First-principles data

Crystal  Symmetry  Theory  ωp [eV]  rms Fermi velocity ⟨v_F²⟩^(1/2) [×10⁵ m/s]  ρ0 × λ [×10⁻¹⁶ Ω m²]  Minimum plasma energy ħω_p [eV]  Maximum plasma frequency [eV]  Figure of merit ρλ along the optimal transport axis [×10⁻¹⁶ Ω m²]
Rh2SiAs  Pmn21  r²SCAN  3.64  7.00  26.4  2.42  4.89  14.7